First-principles data

CrB-type niobium monoboride by r2SCAN -> rigidity modulus 210 GPa, Young's modulus of elasticity 502 GPa